We ran DFT (r2SCAN) on Y4MgIn2 (R-3m) and found that its electronic DOS at the Fermi energy is 0.48 per eV per atom.
When BaAgO2 (Cmcm, no. 63) is calculated with DFT (r2SCAN), the electronic DOS at the Fermi energy is 0.16 per eV per atom.
We ran DFT (r2SCAN) on LaPdAgIn (R3m, no. 160) and found that its electronic DOS at the Fermi energy is 0.93 per eV per atom.
We ran DFT (r2SCAN) on RhPd3Sb2 (Ibam, no. 72) and found that its electronic DOS at the Fermi energy is 0.43 per eV per atom.